Computed values

According to r2SCAN+rVV10, ordered Rb0.5Li0.5Br (Cmcm, #63) has a single-crystal elastic constant C44 of 2.8 GPa, a single-crystal elastic constant C55 of 9.0 GPa and a single-crystal elastic constant C66 of 17.0 GPa.
According to r2SCAN, Al6HfLi (P4/mmm, #123) has an unsigned quadrupole coupling constant (QCC) of Hf of 408 MHz and a highest Hf NQR frequency of 87.4 MHz.
At the r2SCAN level, SiGe with a B0.5Si0.5N1.17 overlayer (remark: a learned potential made the glass; this method failed its lab check) shows a dielectric film density of 2.395 g/cm3 and an ion-clamped dielectric constant of the insulator of 3.563.
According to HSE06, N vacancy in InAlN2 (I-42d) (remark: further charges may be stable) has a (3+/2+) level relative to the valence band maximum of 0.41 eV, a (3+/2+) level's depth below the conduction band minimum of 2.12 eV, a (2+/+) level relative to the valence band maximum of 0.51 eV, a (2+/+) level's depth below the conduction band minimum of 2.03 eV, a (+/0) level relative to the valence band maximum of 2.51 eV and a (+/0) level's depth below the conduction band minimum of 0.03 eV.
At the r2SCAN+rVV10 shifted to the HSE06 gap level, TlAsBr3 (C2/m) shows a direct absorption edge (α = 1 μm⁻¹) of 2.80 eV, a theoretical absorption onset relative to the band gap of 0.13 eV, a direct absorption edge (α = 10 μm⁻¹) of 3.34 eV, an optical absorption coefficient for vertical transitions at a wavelength of 589 nm of 0.00 per μm and a η_max of an ideal 0.5 μm thick solar cell (direct transitions only) of 6.6 %.
According to HSE06, the Gd5La3O12 (101) surface (I212121, #24) (GdO termination above O and Gd2O2, from the bulk band edges) has a valence band maximum below the vacuum level of 5.5 eV.
According to HSE06, Ta2AlYO8 (P2, #3) has a theoretical band gap of 5.3 eV.
According to r2SCAN, V2B3 (Cmcm, #63) has a largest phonon frequency in the Brillouin zone of 941 cm-1, an average phonon wavenumber of 518 cm-1, a Debye temperature θD from the average phonon frequency of 993 K, a maximum phonon gap of 98 cm-1, an E_ZPE of 96.3 meV/atom and a heat capacity per unit mass at constant volume and 298 K of 0.571 J/g·K.
According to r2SCAN+rVV10, a small electron polaron in BaSe3 (P-421m, #113) has a self-trapping energy EST of 0.02 eV, a depth of the level below the bottom of the conduction band of 0.72 eV, a lattice distortion energy of 0.70 eV and an activation energy for hopping of 0.02 eV.
At the r2SCAN shifted to the HSE06 gap level, Au2BaGeS4 (C2221, #20) shows a theoretical absorption onset relative to the band gap of 0.34 eV, a direct absorption edge (α = 10 μm⁻¹) of 3.03 eV, an optical absorption coefficient for vertical transitions at a wavelength of 589 nm of 1.1 per μm and a η_max of an ideal 0.5 μm thick solar cell (direct transitions only) of 16.2 %.
At the r2SCAN+rVV10 level, tetragonal HfO2(001) covered by tetragonal YSi2(001) shows a d_min (film–substrate) of 1.73 angstrom and a potential step due to the interface dipole of 0.288 eV.
According to r2SCAN, Al4CaSrO8 (Imm2, #44) (at 300 kelvin) has an intragranular κ_lat along the a axis (grain size 100 nm) of 2.8 W/m·K, a κL along b in a single 100 nm grain of 2.8 W/m·K and a c-axis lattice thermal conductivity of a single 100 nm grain of 2.7 W/m·K.